{"compound": "CaSiO3", "space_group": "C2/m", "method": "DFT (r2SCAN)", "elastic constant (C44) [GPa]": 21.0, "elastic constant (C55) [GPa]": 46.0, "elastic constant (C66) [GPa]": 61.5, "elastic constant (C15) [GPa]": -3.7, "elastic constant (C25) [GPa]": 12.8, "elastic constant (C35) [GPa]": 11.3}
{"compound": "K4Ag3O6", "space_group": "C2/m", "method": "r2SCAN shifted to the HSE06 gap", "refractive index at long wavelengths": 2.45, "electronic permittivity": 6.02, "refractive index at 589 nm": 2.12, "birefringence at long wavelengths": 1.324, "birefringence at 589 nm": 0.467, "onset of direct absorption at 1 per μm [eV]": 1.05}